DFT results

Within PBEsol, with HSE06's band energies, Th3P4-type N4Ti3 [I-43d] (carriers: holes) is found to have a mobility of holes along the most favourable axis, computed using full matrix elements of 10 cm²/(V s), a product of the hole mobility and the 3/2 power of the relative DOS effective mass of 120 cm²/(V s), a hole momentum relaxation time of 13 fs, a p-type Seebeck coefficient magnitude predicted by that model for 10¹⁸ carriers/cm³ of 660 μV K⁻¹, an acoustic-phonon share of the inverse hole mobility 1/μ_h (nearest 5%) of 40 % and a valence-band DOS mass m*_DOS based on HSE06 band energies of 5.38 m₀.
delafossite CuInO2 (carriers: holes) was studied in PBEsol, with HSE06's band energies, where its mobility of holes along the most favourable axis, computed using full matrix elements equals 15 cm²/(V s), its μ_h ⊥ c (tetragonal, trigonal or hexagonal) equals 15 cm²/(V s), its c-axis hole mobility (tetragonal, trigonal or hexagonal crystal) equals 2 cm²/(V s), its p-type weighted mobility equals 320 cm²/(V s), its hole momentum relaxation time equals 15 fs and its p-type Seebeck coefficient magnitude predicted by that model for 10¹⁸ carriers/cm³ equals 700 μV K⁻¹.